Simulation summary

PET-OMat-S (machine-learned potential) gives Cu3AgMo2Nb2 [P4mm, #99] a cell volume V (8 atoms) of 124.3 Å³.
rigid-ion Morse (force field) predicts that Zr2SrBaO6 [I-42m, #121] has a cell volume V of 290.4 Å³, a number of formula units Z of 2 and a volume per atom of 14.52 Å³.
MEAM (force field) predicts that NiCo3 [Pmmn, #59] has a cell volume V of 88.42 Å³ and a number of formula units Z of 2.
PET-OMat-S (machine-learned potential) gives Sn3PbSeS3 [P4/mmm] a cell volume V (8 atoms) of 210.2 Å³ and a volume per atom of 26.27 Å³.
SevenNet-l3i5 (machine-learned potential) predicts that ZnHg2CdTe4 [I-4, #82] has a cell volume V of 557.1 Å³ and a number of formula units Z of 2.
PET-MAD-S 1.6 (machine-learned potential) gives L11 AgPt [R-3m, #166] a cell volume V (hexagonal axes) of 96.87 Å³, a number of formula units Z of 3 and a volume per atom of 16.14 Å³.
r²SCAN+SOC predicts that Tl2KRbBr2Cl2 [P2/m, #10] has a cell volume V (8 atoms) of 287.4 Å³.
SevenNet-l3i5 (machine-learned potential) gives KNaH2O2 [Pm, #6] a cell volume V of 87.54 Å³ and a number of formula units Z of 1.
rSCAN predicts that Li3TaS4 [P-43m] has a cell volume V of 225.2 Å³ and a number of formula units Z of 1.
r²SCAN predicts that YLa2O3 [P-3m1, #164] has a cell volume V (Z = 1) of 95.82 Å³.
r²SCAN gives GaSc2B2 [Pmm2, #25] a cell volume V of 1112 Å³, a number of formula units Z of 16 and a volume per atom of 13.90 Å³.
PBEsol gives Sn8Ni [P-62m, #189] a cell volume V (9 atoms) of 222.1 Å³.
PET-OMat-S+D3(BJ) (machine-learned potential) gives NbNaO3 [R3c, #161] a cell volume V (hexagonal axes, Z = 6) of 367.4 Å³ and a volume per atom of 12.25 Å³.
r²SCAN predicts that InLaMgSr [P4mm, #99] has a cell volume V (4 atoms) of 132.9 Å³.
WC gives B1 ScN a cell volume V (8 atoms) of 89.06 Å³ and a volume per atom of 11.13 Å³.
PBE0 gives Sn3CdCs2Se8 [P212121, #19] a cell volume V (56 atoms) of 2073 Å³ and a volume per atom of 37.02 Å³.
PBEsol+D3(BJ) predicts that LiAsO2 [P21/m] (remark: doubtful: it relaxed to a cell whose proportions differ from the given one's by over 8%) has a cell volume V of 96.82 Å³, a number of atoms in the cell of 8 and a volume per atom of 12.10 Å³.
LDA gives GaAlPAs [Pm, #6] a cell volume V of 168.2 Å³ and a number of atoms in the cell of 8.
MACE-MPA-0 (machine-learned potential) predicts that GaZn3 [Immm, #71] has a cell volume V (8 atoms) of 130.6 Å³.
HISS gives Ru5HfSi4 [P4/mmm, #123] a cell volume V of 129.3 Å³, a number of formula units Z of 1 and a volume per atom of 12.93 Å³.
r²SCAN gives Al9Pd3Er2 [Cmcm, #63] a cell volume V of 937.4 Å³ and a number of atoms in the cell of 56.
r²SCAN gives AlY [Cmcm, #63] a cell volume V of 198.6 Å³ and a number of atoms in the cell of 8.
PET-OMat-S (machine-learned potential) gives Zn4VTi [P4/mmm, #123] a cell volume V of 87.22 Å³ and a number of atoms in the cell of 6.
PET-OMAD-S (machine-learned potential) predicts that Zr4N3 [Cmmm, #65] has a cell volume V of 189.5 Å³, a number of formula units Z of 2 and a volume per atom of 13.54 Å³.